Simulation summary

We ran r2SCAN meta-GGA on orthorhombic TiU2S5 [Pnma] and found that its formation energy is -1.8 eV atom⁻¹.

When scacchite (MnCl2) is calculated with PET-OMATPES (a learned potential that was trained on r²SCAN), at its own relaxed structure and not DFT's, the formation energy is -1.7 eV atom⁻¹. In the lab, it shows a formation enthalpy of -112 kcal/mol (298 K).

We ran r²SCAN-L on BaYPd4 [F-43m] and found that its formation energy is -0.6 eV atom⁻¹.

We ran r2SCAN meta-GGA on tetragonal NiNbHf2 [P4/mmm] and found that its formation energy is -0.2 eV atom⁻¹.

We ran HSE06 hybrid DFT on trigonal Pt2Zr3 [P-3m1] and found that its formation energy is -0.8 eV atom⁻¹.

We ran r2SCAN meta-GGA on MgSc4N3F [P3m1] and found that its formation energy is -2.0 eV atom⁻¹.

When hexagonal BeMgO2 [P63mc] is calculated with r2SCAN meta-GGA, the formation energy is -2.7 eV atom⁻¹.

When IrBr3 [C2/m] is calculated with r²SCAN+rVV10, the formation energy is -0.4 eV atom⁻¹. In the lab, it shows a formation enthalpy of -33.1 kcal/mol (298 K).

When beta-NaFeO2-type InLiS2 is calculated with r²SCAN+D3, the formation energy is -1.1 eV atom⁻¹.

We ran r2SCAN meta-GGA on CaFe2O4-type Y2SrO4 and found that its formation energy is -3.6 eV atom⁻¹.

We ran HSE06 hybrid DFT on monoclinic Al4NbTaHf6 [C2/m] and found that its formation energy is -0.3 eV atom⁻¹.

We ran r2SCAN meta-GGA on orthorhombic Be2ZnS3 [Fdd2] and found that its formation energy is -1.1 eV atom⁻¹.

We ran r2SCAN meta-GGA on monoclinic TaN2 [C2/m] and found that its formation energy is -1.0 eV atom⁻¹.

When orthorhombic CuGd2RbS4 [Cmcm] is calculated with r2SCAN meta-GGA, the formation energy is -1.9 eV atom⁻¹.

When orthorhombic OsMo15W16 [Immm] is calculated with r2SCAN meta-GGA, the formation energy is 0.0 eV atom⁻¹.

We ran PBEsol+D3(BJ) on rhombohedral Hg7S2Se2Te3 [R3m] (remark: doubtful: it includes the strain energy of another functional's geometry) and found that its formation energy is -0.1 eV atom⁻¹.

When triclinic NiZr4 [P-1] is calculated with r2SCAN meta-GGA, the formation energy is -0.1 eV atom⁻¹.

When cubic MgBa3O [Pm-3m] is calculated with r²SCAN+rVV10, the formation energy is -1.2 eV atom⁻¹.

We ran r2SCAN meta-GGA on defect chalcopyrite CdGa2S4 [I-4] and found that its formation energy is -0.8 eV atom⁻¹.

We ran r2SCAN meta-GGA on Ca2MgWO6 [P21/c] and found that its formation energy is -3.0 eV atom⁻¹.

We ran r2SCAN meta-GGA on monoclinic Zr2HfY3P6 [C2/m] and found that its formation energy is -1.7 eV atom⁻¹.

We ran MS1 on tetragonal In5LiCa [P4/mmm] (remark: doubtful: it includes the strain energy of another functional's geometry) and found that its formation energy is -0.3 eV atom⁻¹.

When orthorhombic AlZn2Pt3 [Cmmm] is calculated with r2SCAN meta-GGA, the formation energy is -0.8 eV atom⁻¹.

We ran r2SCAN meta-GGA on monoclinic ZnGe2F6 [C2/c] and found that its formation energy is -2.2 eV atom⁻¹.

When monoclinic GaBiO3 [Cm] is calculated with optB86b-vdW, the formation energy is -1.7 eV atom⁻¹.

When CaNiAl3 [Pnma] is calculated with r2SCAN meta-GGA, the formation energy is -0.5 eV atom⁻¹.

We ran r2SCAN meta-GGA on bismoclite (BiOCl) and found that its formation energy is -1.4 eV atom⁻¹. When it is measured, the formation enthalpy is -87.7 kcal/mol (298 K).

We ran r²SCAN+rVV10 on Ba3Ca2Sb4 [C2/m] and found that its formation energy is -1.2 eV atom⁻¹.

We ran DFT (PBEsol) on tetragonal Mg4CsP2As [P4/mmm] and found that its formation energy is -0.7 eV atom⁻¹.

We ran DFT (PBEsol) on orthorhombic TaAgS3 [Cmcm] and found that its formation energy is -0.7 eV atom⁻¹.

When rhombohedral Bi3SbS2Te4 [R3m] is calculated with PBEsol+D3(BJ) (remark: doubtful: it includes the strain energy of another functional's geometry), the formation energy is -0.3 eV atom⁻¹.

When trigonal Mg3Y2P4 [P3m1] is calculated with r²SCAN+rVV10, the formation energy is -1.3 eV atom⁻¹.